When Al1 Ba1 F5 (space group C2/c) is calculated with DFT (r2SCAN), the hole eff. mass (4° from bc-plane normal) is 5.2 m_e and the hole effective mass along b is 7.0 m_e.
We ran DFT (r2SCAN) on Ca2 Ge3 Ir2 Zn1 (space group Cm) and found that its density of states at the Fermi energy is 0.42 per eV per atom.
When Li1 Pa1 S4 Tl1 (space group P2<sub>1</sub>/m) is calculated with DFT (r2SCAN), the first-neighbor distance r(Li–S) is 2.33 Å, the first-neighbor distance r(Pa–S) is 2.59 Å and the first-neighbor distance r(Tl–S) is 2.99 Å.
When Sr2La2Ag2SeS5 (space group Cm) is calculated with hybrid DFT (HSE06), the computed E<sub>gap</sub> is 1.99 eV.
When the (0001) surface of β-GaS (top layer S, then Ga, from the bulk band edges) is calculated with hybrid DFT (HSE06), the surface electron affinity (EA) is 3.78 eV.
We ran hybrid DFT (HSE06) on nitrogen at an interstitial site (N<sub>i</sub>) in amorphous Ga<sub>40</sub>O<sub>60</sub> (remark: this method failed its lab check; a learned potential made the glass) and found that its σ[ε(0/-3)] over sites, level referenced to the VBM is 0.18 eV and its σ[ε(+1/-3)] over sites, level referenced to the VBM is 0.11 eV.
We ran DFT (r2SCAN) on Ga6 Ir4 Sr1 (space group P-6m2) and found that its computed band-gap energy (incl. SOC) is 0.00 eV.
When Cl1 Cs1 O2 (space group Cmcm) (+3% biaxial strain in the (100) plane) is calculated with HSE06+BSE, the binding energy of the first direct exciton is 3.355 eV.